According to r2SCAN, TiRh4CdIn2 [I4/mmm] has a mean energy of a set of vacancies of 1.20 eV.
At the r2SCAN level, tetragonal Gd$_2$MgIr$_2$ [#127] shows a mean energy of a set of vacancies of 1.09 eV.
At the r2SCAN level, CsCl-type DyCd shows a mean energy of a set of vacancies of 1.43 eV.